Mn3Al10 (space group P63/mmc) was studied in r²SCAN, where its ΔE_f equals -0.2 eV/atom.